Simulation summary

r2SCAN predicts that Co7Pt (space group P-6m2, No. 187) has an enthalpy of formation of 0.0 eV per atom.

HSE06 predicts that Cs2TeF6 (space group Fm-3m, No. 225) has an enthalpy of formation of -2.5 eV per atom.